DFT results

Formula, Space group, Method, First-shell ⟨d⟩ at the Sn site [Å]
monoclinic MnBSn, P21/m, r2SCAN, 2.344